DFT results

Within DFT-r2SCAN, SnMn<sub>4</sub>Y (F-43m, cubic) is found to have a unit cell volume of 438.2 Å³ and a number of atoms in the cell of 24.
AlIn<sub>3</sub>As<sub>4</sub> (P3m1, trigonal) was studied in RPBE, where its unit cell volume equals 234.7 Å³ and its number of formula units Z equals 1.
Within DFT-PBEsol, NbVAu2 (P4/mmm) is found to have a unit cell volume of 63.60 Å³, a number of formula units Z of 1 and a volume per atom of 15.90 Å³.
Li<sub>2</sub>ClI (I-42d, tetragonal) was studied in DFT-r2SCAN, where its unit cell volume equals 418.6 Å³ and its number of formula units Z equals 4.
Within DFT-r2SCAN, Be2Hg2Se3Te (R3m) is found to have a unit cell volume (hexagonal axes, 24 atoms) of 583.9 Å³ and a volume per atom of 24.33 Å³.
LaSiTe<sub>3</sub> (R-3, rhombohedral) was studied in DFT-r2SCAN, where its unit cell volume (hexagonal axes) equals 1137 Å³ and its number of formula units Z equals 6.
Within HSEsol, BiK<sub>2</sub>Cs (Fm-3m, cubic) is found to have a unit cell volume (16 atoms) of 653.3 Å³.
SiGe (Pmma, orthorhombic) was studied in PET-OMAD-S (machine-learned potential), where its unit cell volume (4 atoms) equals 84.95 Å³.